MnFeF₅ (No. 71) by r2SCAN+U → cell volume (Z = 2) 190.7 Å³, volume per atom 13.62 Å³